DFT results

Calculations on WSSe (space group R3m) with DFT (LDA) yield a cell volume V (hexagonal axes) of 164.8 Å³ and a number of formula units Z of 3.